1. rhombohedral YInTe2 in R-3m, No. 166: r2SCAN+rVV10 energy above hull 19 meV/atom, cohesive energy 4.14 eV/atom, states at Fermi level 0.016 per eV per atom, unenhanced Sommerfeld coefficient 0.16 mJ/(mol K²), density 5.73 g/cm³, formation energy with spin-orbit coupling -1.133 eV/atom